r²SCAN+U+rVV10 gives VPuInCl6 in P-31c, trigonal a magnetic moment of 0.0 μB/atom. r²SCAN+U+rVV10 predicts that FeBrCl2 in Imma, orthorhombic has an a-axis hole mass m_h,a of 0.48 m₀, a c-axis hole mass m_h,c of 3.0 m₀ and a hole effective mass along the b axis of 35 m₀. r²SCAN + spin-orbit coupling gives conduction-band electrons in nitratine (NaNO3) a maximum PF/τ at room temperature of 7.7 ×10¹⁰ W/(m K² s), a maximum PF/τ at 600 K of 17 ×10¹⁰ W/(m K² s) and a maximum PF/τ at 900 K of 25 ×10¹⁰ W/(m K² s). r²SCAN + spin-orbit coupling gives holes in Ag5PO4Te in P4/nmm, tetragonal (remark: The undoped crystal's own electrons and holes change the coefficient by 10 μV/K or more up to 10¹⁹ per cm³ at 900 K, and the second set's often at heavier doping and lower temperature too. Those values hang on the gap, and on giving electrons and holes the same relaxation time. r2SCAN usually makes a gap too narrow. HSE06 gives these bands a gap of 1.37 eV) a Seebeck coefficient at 600 K and a carrier concentration of 1e+18 cm⁻³ of 651 uV/K, a Seebeck coefficient at 600 K and a carrier concentration of 1e+19 cm⁻³ of 458 uV/K, a Seebeck coefficient at 600 K and a carrier concentration of 1e+20 cm⁻³ of 266 uV/K and a Seebeck coefficient at 600 K and a carrier concentration of 1e+21 cm⁻³ of 108 uV/K. PET-OMat-S (machine-learned potential) gives SnCdAs2 in P-4m2, tetragonal (+1.2% (001) biaxial strain) an orientation-averaged phonon thermal conductivity at room temperature of 7.510 W m-1 K-1, a phonon thermal conductivity perpendicular to the c-axis at room temperature of 7.936 W m-1 K-1, a c-axis lattice thermal conductivity at room temperature of 6.659 W m-1 K-1 and an orientation-averaged phonon thermal conductivity at room temperature for isotopically pure material of 7.673 W m-1 K-1. In the lab, unstrained SnCdAs2 (I-42d) shows a thermal conductivity of 4 W/(m K) (298 K). In the lab, unstrained SnCdAs2 (chalcopyrite, I-42d) shows a thermal conductivity of 4 W/(m K) (300 K). r²SCAN+rVV10 gives amorphous Hf0.59Al0.41Ox (remark: a learned potential made the glass) a k_min(300 K) in the Cahill-Pohl model of 1.0 W m-1 K-1, a glass-limit thermal conductivity from Cahill's formula for T ≫ Θ_D of 1.2 W m-1 K-1, a longitudinal elastic wave speed of 5.30 km s⁻¹ and a shear wave speed of 2.78 km s⁻¹. r²SCAN gives Pb4GeS4Se in R3m a hole effective mass (harmonic mean over directions) of 0.167 m₀. r²SCAN+U+rVV10 predicts that FeMgTlCl5 in C2/c, monoclinic has an asymptotic Curie temperature of -3.0 K.